According to r2SCAN, URh5Zn2 (I4/mmm, #139) has a mean Bader basin volume V_Bader of U of 16.4 Å³, a mean Bader basin volume V_Bader of Rh of 15.7 Å³ and a mean Bader basin volume V_Bader of Zn of 10.8 Å³.
According to r2SCAN, Mg3VIr4 (P4/mmm, #123) has a mean Bader basin volume V_Bader of Mg of 4.7 Å³, a mean Bader basin volume V_Bader of V of 8.8 Å³ and a mean Bader basin volume V_Bader of Ir of 22.9 Å³.
At the r2SCAN level, Co2RhTe6 (C2/m) shows a mean Bader basin volume V_Bader of Co of 12.5 Å³, a mean Bader basin volume V_Bader of Rh of 17.7 Å³ and a mean Bader basin volume V_Bader of Te of 27.1 Å³.
At the r2SCAN level, GdAg2 (I4/mmm, #139) shows a mean Bader basin volume V_Bader of Gd of 18.1 Å³ and a mean Bader basin volume V_Bader of Ag of 23.6 Å³.
According to r2SCAN, Zr4MnNi (I422, #97) has a mean Bader basin volume V_Bader of Zr of 19.0 Å³, a mean Bader basin volume V_Bader of Mn of 19.3 Å³ and a mean Bader basin volume V_Bader of Ni of 20.0 Å³.
According to r2SCAN, Zr2CuAl (P4/mmm, #123) has a mean Bader basin volume V_Bader of Zr of 16.7 Å³, a mean Bader basin volume V_Bader of Cu of 18.3 Å³ and a mean Bader basin volume V_Bader of Al of 20.6 Å³.
At the r²SCAN+rVV10 level, Rb2HgU3Se8 (P1, #1) shows a mean Bader basin volume V_Bader of Rb of 29.3 Å³, a mean Bader basin volume V_Bader of Hg of 40.9 Å³, a mean Bader basin volume V_Bader of U of 20.3 Å³ and a mean Bader basin volume V_Bader of Se of 38.0 Å³.
At the r2SCAN level, NaAgAl2S4 (I-42m, #121) shows a mean Bader basin volume V_Bader of Na of 9.5 Å³, a mean Bader basin volume V_Bader of Ag of 24.5 Å³, a mean Bader basin volume V_Bader of Al of 5.3 Å³ and a mean Bader basin volume V_Bader of S of 32.5 Å³.
According to r2SCAN, Zr4RhZn3 (P4/mmm) has a mean Bader basin volume V_Bader of Zr of 15.9 Å³, a mean Bader basin volume V_Bader of Rh of 22.6 Å³ and a mean Bader basin volume V_Bader of Zn of 19.7 Å³.
At the r2SCAN level, AgCuGeF6 (P-31c, #163) shows a mean Bader basin volume V_Bader of Ag of 20.6 Å³, a mean Bader basin volume V_Bader of Cu of 13.8 Å³, a mean Bader basin volume V_Bader of Ge of 5.5 Å³ and a mean Bader basin volume V_Bader of F of 14.1 Å³.
According to r2SCAN, LuCuZrS4 (Imma, #74) has a mean Bader basin volume V_Bader of Lu of 13.4 Å³, a mean Bader basin volume V_Bader of Cu of 14.6 Å³, a mean Bader basin volume V_Bader of Zr of 12.6 Å³ and a mean Bader basin volume V_Bader of S of 26.8 Å³.
At the r2SCAN level, Sc2FePtC (P4/mmm, #123) shows a mean Bader basin volume V_Bader of Sc of 10.1 Å³, a mean Bader basin volume V_Bader of Fe of 13.6 Å³, a mean Bader basin volume V_Bader of Pt of 28.7 Å³ and a mean Bader basin volume V_Bader of C of 12.7 Å³.
According to r2SCAN, BaZn3Sn3 (R-3m, #166) has a mean Bader basin volume V_Bader of Ba of 29.7 Å³, a mean Bader basin volume V_Bader of Zn of 17.0 Å³ and a mean Bader basin volume V_Bader of Sn of 34.2 Å³.
At the r2SCAN level, CaAg2Sn (Fm-3m, #225) shows a mean Bader basin volume V_Bader of Ca of 13.2 Å³, a mean Bader basin volume V_Bader of Ag of 23.0 Å³ and a mean Bader basin volume V_Bader of Sn of 26.8 Å³.
According to r2SCAN, CsCl-type MgPd has a mean Bader basin volume V_Bader of Mg of 5.5 Å³ and a mean Bader basin volume V_Bader of Pd of 25.9 Å³.
At the r2SCAN level, CuAuIn2 (Amm2, #38) shows a mean Bader basin volume V_Bader of Cu of 15.6 Å³, a mean Bader basin volume V_Bader of Au of 23.0 Å³ and a mean Bader basin volume V_Bader of In of 19.6 Å³.